Computed values

With GGA-PBEsol, we obtain for Ga2AlBSb4 (I-42m) (remark: without LO-TO splitting) a top optical phonon of 523 cm⁻¹.